Sc3Ga2InN6 [Amm2] was studied in GGA-PBEsol, where its conventional cell volume (24 atoms) equals 304.8 Å³.
ordered PdGe0.4Si0.6 [C2/m] was studied in GGA-PBEsol, where its cell volume V equals 308.5 Å³, its number of atoms in the cell equals 20 and its volume per atom equals 15.42 Å³.
Within r2SCAN meta-GGA, BeHgSi2N4 [C222] is found to have a volume of the unit cell of 244.7 Å³, a number of formula units Z of 2 and a volume per atom of 15.29 Å³.
Within GGA-PBEsol, titanium monoxide (TiO) [P-6m2] is found to have a cell volume V of 18.82 Å³ and a number of formula units Z of 1.
HfZr2Pt2NiAl3 [Cm] was studied in SevenNet-l3i5 (machine-learned potential), where its unit cell volume equals 620.9 Å³ and its number of atoms in the cell equals 36.
Be31CoO32 [Fmm2] was studied in r2SCAN meta-GGA, where its conventional cell volume equals 1856 Å³, its number of atoms in the cell equals 256 and its volume per atom equals 7.250 Å³.
Within r2SCAN+rVV10, Sn2Cu4LiNa [P-3m1] is found to have a cell volume of 294.1 Å³ and a number of formula units Z of 2.
beta′-ZnAu was studied in GGA-PBE, where its unit cell volume equals 32.45 Å³ and its number of formula units Z equals 1.
Within r2SCAN meta-GGA, AgNaCs2Cl6 [Fm-3m] is found to have a volume of the conventional unit cell (40 atoms) of 1160 Å³.
Within GGA-PBEsol, L12 Ni3Pt [Pm-3m] is found to have a cell volume V of 46.63 Å³, a number of atoms in the cell of 4 and a volume per atom of 11.66 Å³.
Within MS-B86bl, As2S2Se [Immm] is found to have a unit cell volume (Z = 2) of 222.3 Å³.
Cr2PoTe2 [P-1] was studied in r2SCAN meta-GGA, where its conventional cell volume (10 atoms) equals 265.9 Å³.
MoYS3 [P-31m] was studied in r2SCAN meta-GGA, where its volume of the conventional unit cell (10 atoms) equals 256.8 Å³.
Within HSE12+SOC, AlZnNiLa [R3m] is found to have a cell volume (hexagonal axes) of 240.7 Å³ and a number of atoms in the cell of 12.
Within r2SCAN0, praseodymium calcium oxyborate (Ca4PrO(BO3)3) [Cm] is found to have a unit cell volume (36 atoms) of 457.2 Å³.
GaPd2Pt [P4/mmm] was studied in PET-MAD-S 1.6 (machine-learned potential), where its unit cell volume (4 atoms) equals 58.95 Å³ and its volume per atom equals 14.74 Å³.
U2NiSb4 [P-4m2] was studied in r2SCAN meta-GGA, where its unit cell volume equals 175.5 Å³, its number of formula units Z equals 1 and its volume per atom equals 25.07 Å³.
AuBa2S2Cl [C2/m] was studied in GGA-PBEsol (remark: doubtful: the cells may differ in a second way, such as a distortion that only some of them made, so their differences needn't come from the stated change), where its conventional cell volume equals 390.6 Å³, its number of atoms in the cell equals 12 and its volume per atom equals 32.55 Å³.
Within r2SCAN meta-GGA, Y8N7 [Fm-3m] is found to have a cell volume (60 atoms) of 945.6 Å³.
Within r2SCAN+rVV10, RhZrSbSe5 [Pnma] is found to have a unit cell volume (32 atoms) of 787.8 Å³.
MgCaSe2 [R3m] was studied in DFT-LDA, where its volume of the unit cell (hexagonal axes) equals 265.2 Å³ and its number of formula units Z equals 3.
Within GGA-PBEsol, TiZrSr2O6 [P4/mcc] is found to have a volume of the conventional unit cell (20 atoms) of 255.9 Å³.
InPdAu2 [P3m1] was studied in GGA-PBEsol, where its volume of the conventional unit cell (4 atoms) equals 69.96 Å³ and its volume per atom equals 17.49 Å³.
Cd2PbTe4 [I-42m] was studied in r2SCAN+rVV10, where its volume of the conventional unit cell equals 494.3 Å³, its number of formula units Z equals 2 and its volume per atom equals 35.31 Å³.
Within MACE-MPA-0 (machine-learned potential), TiZrPbSrO6 [Pmm2] is found to have a cell volume of 140.4 Å³ and a number of formula units Z of 1.
Within EAM (force field), AuTa4 [I4/m] (remark: doubtful: it relaxed to a cell whose proportions differ from the given one's by over 8%) is found to have a volume of the conventional unit cell (Z = 2) of 183.4 Å³.
Within r2SCAN meta-GGA, Ca2SSe [R-3m] is found to have a volume of the conventional unit cell (hexagonal axes) of 296.2 Å³ and a number of formula units Z of 3.
InTe2 [C2/m] was studied in GGA-PBEsol, where its unit cell volume (Z = 4) equals 361.3 Å³.
Within r2SCAN+rVV10, Sc3Sb [Cmcm] is found to have a volume of the unit cell (16 atoms) of 374.7 Å³.
Within PET-OMAD-S (machine-learned potential), AuGa3In2Sb6 [P3m1] is found to have a unit-cell volume (Z = 1) of 365.6 Å³.
Within r2SCAN meta-GGA, Rb2AgCuTe2 [P-6m2] is found to have a unit cell volume of 198.0 Å³ and a number of atoms in the cell of 6.
zinc blende indium nitride was studied in rVV10, where its volume of the conventional unit cell equals 131.1 Å³ and its number of atoms in the cell equals 8.